## MgZrTeO₆ (space group P-31c)
r²SCAN results
highest phonon frequency: 739 cm-1
highest longitudinal phonon frequency at gamma: 739 cm-1
mean phonon frequency: 386 cm-1
Debye temperature of the mean phonon frequency: 741 K
widest phonon gap: 26 cm-1
zero point energy: 71.8 meV/atom

## Pd₅HgSe (space group P4/mmm), (101) surface, top layer Pd, then Pd and Pd
r²SCAN results
work function: 4.5 eV